SrFe3(P2O7)2 (P21/c, no. 14), (100) surface plane, top layer half a plane of FeO2, then O
functional: r2SCAN+U
calculated band gap at the surface: 2.48 eV

Li2CdSiS4 (Pmn21), (110) surface, ending in Cd over S
functional: r2SCAN
calculated band gap at the surface: 3.05 eV